DFT results

r2SCAN with spin–orbit coupling predicts that electrons in the conduction band of monoclinic aluminum niobate has a Seebeck coefficient at room temperature and a carrier concentration of 1e+18 cm⁻³ of -622 μV/K, a Seebeck coefficient at room temperature and a carrier concentration of 1e+19 cm⁻³ of -424 μV/K, a Seebeck coefficient at room temperature and a carrier concentration of 1e+20 cm⁻³ of -230 μV/K and a Seebeck coefficient at room temperature and a carrier concentration of 1e+21 cm⁻³ of -72 μV/K. DFT-PBEsol predicts that Cd1 Se2 Te2 Zn3 (Cm) has an effective mass of electrons of 0.08 m_0. DFT-r2SCAN predicts that Al6 Re1 (Cmcm) has an average Bader charge of Re of -6.18 e and an average Bader charge of Al of 1.03 e. DFT-r2SCAN gives Ni1 Sn2 (Fm-3m) a volumetric mass density of 8.167 g/cm³, a mean nearest-neighbor separation of 2.694 Å, a unit-cell edge length a of 6.222 Å and a mean Ni-site bond distance (CN = 8) of 2.694 Å. DFT-r2SCAN gives As1 Fe1 Ti1 (P-62m) a largest local spin moment inside an integration sphere of 2.19 μB. r2SCAN+rVV10 with HSE06 band edges gives a CaCd2Sb2(10-11)/TiO2(101) (P42/mnm) heterostructure, coincidence cell 4 a band offset VBM(CaCd2Sb2) − VBM(TiO2) of 3.24 eV and a band offset CBM(CaCd2Sb2) − CBM(TiO2) of 0.445 eV. DFT-r2SCAN predicts that Ti4VIn3 (P4/mmm) has an electric field gradient (EFG) V_zz at vanadium nuclei of 6.66 ×10²¹ V/m², an EFG asymmetry (V) of 0.07, an abs(C_Q) for V of 8.37 MHz and a highest-frequency V NQR line of 1.79 MHz. DFT-r2SCAN gives stannite CuZn2InS4 (I-42m) (remark: signs depend on the cell's orientation) an optical-phonon contribution to the Pockels tensor element r63 of -1.33 pm/V and an optical-phonon contribution to the Pockels tensor element r41 of -0.71 pm/V.